First-principles data

Q: What does r2SCAN+U give for MgMnO5Si (space group P-1)?
A: The bulk over shear modulus is 1.53, the longitudinal sound speed is 7.82 km/s, the transverse sound speed is 4.62 km/s, the mean sound speed is 5.11 km/s, the Debye temperature is 710 K and the minimum lattice thermal conductivity is 2.1 W/(m K).

Q: What does r2SCAN give for Al2CuIr2PdTi2 (space group P-4m2) (remark: metallic, and in good metals electrons carry most of the heat)?
A: The bulk over shear modulus is 4.39, the longitudinal sound speed is 5.07 km/s, the transverse sound speed is 2.12 km/s, the mean sound speed is 2.40 km/s, the Debye temperature is 294 K and the minimum lattice thermal conductivity is 0.88 W/(m K).